DFT results

Task: estimate the HSE06 hybrid DFT result for orthorhombic BaSnGeSbAs in Pmm2, orthorhombic.
Answer: total magnetic moment per atom 0.00 μ_B/atom

Q: What does r2SCAN+rVV10 give for monoclinic C17H14N4S in P2_1, monoclinic?
A: The volume per atom is 9.9 Å^3/atom.

Q: What does r2SCAN meta-GGA give for Mg3W5Ag2 in Pmma?
A: The total magnetic moment per atom is 0.00 μ_B/atom.

Q: What does r2SCAN meta-GGA give for ScCo5 in F-43m?
A: The number of 3d electrons per scandium atom in filled states is 2.1, the Sc 3d-band center vs. E_F (occupied states) is -2.47 eV, the number of 3d electrons per cobalt atom in filled states is 7.8 and the Co 3d-band center vs. E_F (occupied states) is -2.84 eV.